Computed values

Compound  Symmetry  Theory  Remark  Net moment per formula unit [μB]
Ho2O3  P-3m1, no. 164  r2SCAN meta-GGA  4f moments left out  0.00
CdO6Ta2  P42/mnm, no. 136  r2SCAN meta-GGA  -  0.00
Al2Os  I4/mmm, no. 139  r2SCAN meta-GGA  -  0.00
GaKTe2  I-42d, no. 122  r2SCANh  -  0.00